Calculated properties

Ni0.125Cu0.875WO4 [P2/c], random solid solution by r²SCAN+U (remark: The cell didn't keep the structure that is given, since it was strained by 6%, so its values are those of a distorted form) → mixing energy 5.0 meV/atom, interaction parameter 0.275 eV per shared site, density 7.81 g/cm³